DFT results

1. orthorhombic Sr2ZnPdO5 (space group Cmc2_1, No. 36), F substitutional on O (FO), Wyckoff 4a, (x, y, z) = (0, 0.36, 0.68), μ_i fixed by the compound's decomposition products: r2SCAN with HSE06 band edges formation energy (charge +1, Fermi level at VBM) -0.29 eV, formation energy (charge 0, Fermi level at VBM) 1.03 eV